Computed values

Task: estimate the r2SCAN+rVV10 result for Cr2RuSb6 (space group I4/mmm).
Answer: atomic volume 23.1 Å^3/atom

Task: estimate the r2SCAN+rVV10 result for CuS2 (copper sulfide) (space group Pnnm, orthorhombic).
Answer: ρ_calc 4.38 g/cc, energy relative to competing phases -21 meV/atom, cohesive energy Ec 3.64 eV per atom and density of states at the Fermi energy 0.41 per eV per atom
Experimentally, CuS2 (pyrite type, Pa-3) has a density of 4.24 g/cm³.

Task: estimate the HSE06 hybrid DFT result for the complex formed by oxygen substituting for nitrogen and hydrogen at an interstitial site in β-Si3N4 (remark: the host may rearrange around O_N–H_i(0); the host may rearrange around O_N(0)).
Answer: association energy for neutral pair from neutral constituents (positive = bound) 4.07 eV

Q: What does HSE06 hybrid DFT give for MgAlVO4 (space group Imma)?
A: The theoretical direct gap Eg^dir is 2.90 eV.

Task: estimate the r2SCAN meta-GGA result for Ca2BiTaO6 (calcium bismuth tantalum oxide) (space group Cmc21, orthorhombic) (at 300 K).
Answer: median mean free path of heat-carrying phonons 5.6 nm, median group velocity vg of the heat carriers 2.1 km/s and median lifetime of heat-carrying phonons 2.2 ps

Task: estimate the DFT (PBEsol) result for B3AlP2Sb2 (space group P3m1, trigonal).
Answer: lowest zone-center optical phonon frequency (negative if imaginary) 73.57 cm^-1

Q: What does r2SCAN meta-GGA give for CsTc(PO4)2 (space group R-3, rhombohedral)?
A: The first-neighbor distance r(P–O) is 1.48 Å, the first-neighbor distance r(Tc–O) is 1.94 Å and the first-neighbor distance r(Cs–O) is 3.14 Å.

Task: estimate the r2SCAN+rVV10 result for RbPbCuS2 (space group P2/c).
Answer: avg. Bader vol. (Rb) 29.0 Å³, avg. Bader vol. (Pb) 27.1 Å³, avg. Bader vol. (Cu) 17.1 Å³ and avg. Bader vol. (S) 34.6 Å³

Task: estimate the r2SCAN meta-GGA result for CaAgF6 (calcium silver fluoride) (space group C2/m, monoclinic).
Answer: electron band mass 2.00 m0

Task: estimate the r2SCAN meta-GGA result for RuO2F (space group Pnna).
Answer: separation of the two highest valence bands in the VBM spin channel 0.00 eV

Q: What does r2SCAN meta-GGA give for PdPtTeO6 (space group P-31c) (at 300 K)?
A: The frequency ω at which the normalized cumulative κL reaches 50% is 66 cm^-1 and the frequency ω at which the normalized cumulative κL reaches 90% is 146 cm^-1.

Task: estimate the HSE06 hybrid DFT result for anatase (TiO2).
Answer: theoretical energy gap 3.64 eV
Measurements on it find a band gap of 3.2 eV (anatase, bulk).

Task: estimate the r2SCAN+rVV10 result for 71.7SiO2–19.6ZnO–8.7Al2O3 glass (mol%) (remark: a learned potential made the glass).
Answer: average Born effective charge of Al 2.72 e, average Born effective charge of O -1.67 e, average Born effective charge of Si 3.19 e and average Born effective charge of Zn 2.02 e

Q: What does r2SCAN+U give for KMnCl3·2H2O (space group P-1, triclinic)?
A: The mean on-site interatomic force constant (IFC) for K is 26 N/m, the mean on-site interatomic force constant (IFC) for Mn is 111 N/m, the mean on-site interatomic force constant (IFC) for O is 564 N/m, the mean on-site interatomic force constant (IFC) for H is 266 N/m and the mean on-site interatomic force constant (IFC) for Cl is 51 N/m.

Q: What does r2SCAN+rVV10 shifted to the HSE06 gap give for C20H20F4N8O10 (space group P-1, triclinic)?
A: The refractive index at 589 nm in a direction 29° from the a axis is 1.47, the index of refraction at 589 nm for light polarized almost perpendicular to the ac-plane is 1.86 and the n (λ = 589 nm, E at 19° to c) is 1.88.

Task: estimate the r2SCAN with spin–orbit coupling result for HfTaMnFe (space group P4mm).
Answer: local orbital moment on Ta for spin quantisation along the c axis -0.006 μB and Ta orbital magnetic moment (spin quantization axis along a) -0.008 μB

Task: estimate the DFT-LDA result for ScBi3O6 (scandium bismuth oxide) (space group P21/c, monoclinic).
Answer: mh* (harmonic average over directions) 0.938 m0

Task: estimate the r2SCAN meta-GGA result for MgZnO2 (space group P3m1).
Answer: αe 1.34, e⁻ polaron binding energy 98 meV, effective mass of the electron polaron 0.37 m0, hole Fröhlich coupling constant 3.92, Eb (hole polaron) 299 meV and hole polaron effective mass 11 m0

Task: estimate the DFT-LDA result for Ba2CuO2Br (space group R-3m, rhombohedral) (remark: doubtful: it includes the strain energy of another functional's geometry).
Answer: heat of formation -2.24 eV per atom

Task: estimate the r2SCAN meta-GGA result for NbWIrCu intermetallic (space group Pmm2, orthorhombic).
Answer: length of lattice vector a 2.764 Å, unit-cell parameter b 4.446 Å, lattice constant c 4.824 Å, ρ_calc 14.92 g/cc and average nearest-neighbor distance ⟨dNN⟩ 2.720 Å

Task: estimate the HSE06 hybrid DFT result for ZrSnO4 (zirconium tin oxide) (space group I-4m2, tetragonal) (+2.4% biaxial strain in the (001) plane).
Answer: theoretical minimum direct band gap 5.080 eV

Task: estimate the DFT (PBEsol) result for Ti4MoIr3 intermetallic (space group P4/mmm, tetragonal).
Answer: atomic volume 14.8 Å^3/atom

Q: What does r2SCAN meta-GGA give for the (010) surface of Nb2BN (space group Cmcm) (ending in N over Nb)?
A: The work function is 2.85 eV.

Q: What does dielectric-dependent PBE0 give for 1L WSe2 with a Be2Y2O5 overlayer (remark: a learned potential made the glass; this method failed its lab check)?
A: The theoretical insulator bandgap Eg is 6.578 eV.

Q: What does r2SCAN+rVV10 give for the (001) surface of Ba2O (space group P4/nmm) (ending in Ba over O)?
A: The Δz of surface Ba (positive away from the slab center) is -0.06 Å.

Q: What does PBEsol+DMFT give for Mn5FeGeGa (space group Amm2, orthorhombic)?
A: The largest lasting magnetic moment of any d shell in the paramagnetic regime is 1.679 μB and the maximum short-time (τ = 0) d-shell moment is 2.503 μB.

Q: What does r2SCAN with HSE06 band edges give for a film of Zr5Si3 on Si(111), with Mg segregation (remark: this method failed its lab check)?
A: The electron injection barrier is 0.38 eV and the hole injection barrier is 0.73 eV.

Task: estimate the HSE12 result for NbMn2Ga intermetallic (space group Fm-3m, cubic) (no spin).
Answer: theoretical energy gap 0.00 eV

Q: What does r2SCAN meta-GGA give for Ni6In2C (space group P4/mmm) (remark: metallic, and in good metals electrons carry most of the heat)?
A: The bulk/shear modulus ratio is 2.71, the longitudinal elastic wave velocity (vl) is 5.36 km/s, the shear-wave speed cs is 2.67 km/s, the vm is 2.99 km/s, the θ_Debye is 390 K and the minimum lattice thermal conductivity κ_min is 1.1 W m⁻¹ K⁻¹.

Q: What does r2SCAN meta-GGA give for Sc5CBi2Sb (space group P4/mmm)?
A: The number of electrons in occupied 6p states per Bi atom is 3.9, the centre of gravity of the occupied Bi 6p states with respect to the Fermi energy is -3.34 eV, the number of electrons in occupied 5s states per Sb atom is 1.6, the centre of gravity of the occupied Sb 5s states with respect to the Fermi energy is -9.56 eV, the number of electrons in occupied 5p states per Sb atom is 4.2 and the centre of gravity of the occupied Sb 5p states with respect to the Fermi energy is -2.63 eV.

Task: estimate the r2SCAN+rVV10 result for Sr2Cr3As2O2 (space group I-4m2, tetragonal) (at 12 GPa).
Answer: atomic volume 14.9 Å^3/atom

Task: estimate the r2SCAN meta-GGA result for SrAl2Ge2O8 (space group P-3, trigonal).
Answer: specific heat at constant volume at 298 K 0.546 J/g·K